Simulation summary

We ran hybrid DFT (HSE06) on anatase-type O₂Zr and found that its static dielectric constant is 14.4. In the lab, O2Zr (phase not stated) shows a static permittivity of 25 (gate dielectric).

When AsLaO₃ in No. 14 is calculated with DFT (r2SCAN), the static dielectric constant is 14.4.

We ran PBEsol+U on YCuS2 in R-3m and found that its static dielectric constant is 9.9.

We ran r2SCANh on CeO₁₄Zr₆ in No. 25 and found that its static dielectric constant is 53.3.

When SSeSn₂ in No. 31 is calculated with r2SCAN and r2SCAN+rVV10, the static dielectric constant is 29.2.

We ran DFT (PBEsol) on ZnHfO3 in R3c (+1.5% uniaxial strain along [1-100], other dimensions held) and found that its static dielectric constant is 34.6.

We ran DFT (r2SCAN) on InO₆ScZn₃ in No. 160 (at 8 GPa) and found that its static dielectric constant is 11.1.

When CdGeRb₂S₄ in No. 82 is calculated with DFT (PBEsol), the static dielectric constant is 11.0.

When ε-InSe in No. 187 is calculated with r2SCAN and r2SCAN+rVV10, the static dielectric constant is 9.7. Experimentally, InSe (phase not stated) has a static permittivity of 10.6.

When CaF₆InV in No. 149 is calculated with r2SCAN+U and HSE06, the static dielectric constant is 12.2.

We ran DFT (r2SCAN) on Al₂CO in No. 33 and found that its static dielectric constant is 10.8.

We ran DFT (r2SCAN) on Cu₄HfS₄ in No. 121 and found that its static dielectric constant is 9.0.

When Ba₃O₁₈PaTa₅ in No. 150 is calculated with DFT (r2SCAN), the static dielectric constant is 16.3.

When AlBaF₇Zn in No. 14 is calculated with DFT (r2SCAN), the static dielectric constant is 8.5.

We ran hybrid DFT (HSE06) on AgInW2O8 in P2/c and found that its static dielectric constant is 13.8.

We ran DFT (PBEsol) on 4H-SZn and found that its static dielectric constant is 8.9. Experimentally, SZn (phase not stated) has a static permittivity of 8.32 (298 K, component 11, clamped, at 10 kHz).

We ran PBEsol+U on ClEu₂H₃ in No. 164 and found that its static dielectric constant is 13.4.

We ran r2SCAN+U and HSE06 on Mn4B2S6O25 in P-3 and found that its static dielectric constant is 6.5.

We ran DFT (PBEsol) on orthorhombic perovskite KNbO₃ (-1.6% biaxial strain in the (010) plane) and found that its static dielectric constant is 51.1. Measurements on unstrained KNbO3 (Amm2) find a static permittivity of 700 (293 K, approximate value).

When Cl₂Nd₂O₇Ta₂ in No. 12 is calculated with DFT (r2SCAN), the static dielectric constant is 23.7.

We ran DFT (r2SCAN) on Ti3O3N2 in Cm and found that its static dielectric constant is 39.3.

When Hf₂Na₂O₅ in No. 12 is calculated with DFT (PBEsol), the static dielectric constant is 9.7.

We ran r2SCAN+U and HSE06 on FeGa₂O₁₂P₃ in No. 5 and found that its static dielectric constant is 5.8.

When CsIn₂O₂Rb in No. 8 is calculated with DFT (r2SCAN), the static dielectric constant is 10.2.